DFT results

intermetallic ThFe₂Al₁₀ in Cmcm
functional: r2SCAN meta-GGA
photon-energy span of the hyperbolic band: 0.00 eV
C*ab: 1
lightness L*: 83
CIELAB a*: 0.00
b* value: 1
minimum principal-axis plasma energy ħω_p,min: 1.79 eV

MgSb₂O in Pmna
functional: r2SCAN meta-GGA
photon-energy span of the hyperbolic band: 0.00 eV
C*ab: 3
lightness L*: 92
CIELAB a*: -3
b* value: 1
minimum principal-axis plasma energy ħω_p,min: 0.03 eV